Calculated properties

According to SG4, TiPtPd (space group P4/nmm) has a cell volume V (6 atoms) of 90.65 Å³.
At the r2SCAN level, barium nickel germanide (BaNi2Ge2) (space group Pnma, #62) shows a cell volume V of 410.0 Å³, a number of formula units Z of 4 and a volume per atom of 20.50 Å³.
According to SevenNet-l3i5 (machine-learned potential), VSe (space group Cmcm) (remark: doubtful: it relaxed to a cell whose proportions differ from the given one's by over 8%) has a cell volume V (8 atoms) of 142.0 Å³.
According to PBE, ordered Ba0.5Ca0.5Cu2O2 (space group I-4m2, #119) has a cell volume V of 309.7 Å³, a number of atoms in the cell of 20 and a volume per atom of 15.49 Å³.
At the r2SCAN level, palladium aluminum germanide (Pd5AlGe) (space group P4/mmm, #123) shows a cell volume V of 106.9 Å³ and a number of atoms in the cell of 7.
At the HSE06 level, yttrium scandium aluminum nitride (Y3Sc2AlN6) (space group C2/m, #12) shows a cell volume V (Z = 2) of 300.6 Å³ and a volume per atom of 12.52 Å³.
According to PBE, tetragonal hafnium dioxide has a cell volume V (Z = 2) of 68.14 Å³ and a volume per atom of 11.36 Å³.
According to r2SCAN, MgPd2Pb intermetallic (space group Fm-3m, #225) has a cell volume V (16 atoms) of 284.0 Å³ and a volume per atom of 17.75 Å³.
According to r2SCAN, Ca4Hf3Ta2N10 (space group C2/m) has a cell volume V (Z = 2) of 499.7 Å³.
According to HSE06, Al2B2P3As (space group P3m1, #156) has a cell volume V (Z = 1) of 130.7 Å³.
At the r2SCAN+rVV10 level, potassium scandium uranium telluride (K4Sc3UTe8) (space group R-3m, #166) shows a cell volume V (hexagonal axes) of 1597 Å³, a number of atoms in the cell of 48 and a volume per atom of 33.27 Å³.
According to r2SCAN+U, MgNiCm2O6 (space group R-3, #148) has a cell volume V (hexagonal axes, 30 atoms) of 331.5 Å³.
According to r2SCAN, NaLiAlGe (space group P-3m1) has a cell volume V (Z = 2) of 154.7 Å³ and a volume per atom of 19.34 Å³.
According to HSE06, InB4NAs4 (space group R3m, #160) has a cell volume V (hexagonal axes) of 422.2 Å³, a number of formula units Z of 3 and a volume per atom of 14.07 Å³.
At the SevenNet-0 (machine-learned potential) level, calcium palladium platinum germanide (CaPdPtGe2) (space group I-4m2, #119) shows a cell volume V (10 atoms) of 193.8 Å³ and a volume per atom of 19.38 Å³.
At the r2SCAN level, LaCuSn intermetallic (space group P63/mmc, #194) shows a cell volume V of 151.1 Å³ and a number of atoms in the cell of 6.
According to PBEsol, Ti5MoAl2 (space group P-4m2) has a cell volume V (8 atoms) of 127.0 Å³.
According to PBEsol, TaAl2 intermetallic (space group P6422, #181) has a cell volume V of 148.3 Å³, a number of atoms in the cell of 9 and a volume per atom of 16.47 Å³.
At the r2SCAN+rVV10 level, Cu4(SO4)Te (space group P-1, #2) shows a cell volume V of 270.8 Å³ and a number of atoms in the cell of 20.
At the r2SCAN level, CoPtAl2 intermetallic (space group P4/mmm, #123) shows a cell volume V (Z = 1) of 51.76 Å³.
According to PBEsol, manganese nickel vanadium oxide (MnNiV2O7) (space group C2, #5) (remark: not the ground state) has a cell volume V (22 atoms) of 256.5 Å³.
At the MACE-MPA-0 (machine-learned potential) level, PbTiO2Te (space group I4mm, #107) (remark: doubtful: it relaxed to a cell whose proportions differ from the given one's by over 8%) shows a cell volume V (Z = 2) of 185.1 Å³ and a volume per atom of 18.51 Å³.
At the PBEsol level, NaNbO3 (space group Pm-3m) shows a cell volume V (Z = 1) of 61.28 Å³.
According to SevenNet-l3i5 (machine-learned potential), ordered Ba0.5Sr0.5Nb2O6 (space group P2/m, #10) has a cell volume V of 256.4 Å³ and a number of atoms in the cell of 18.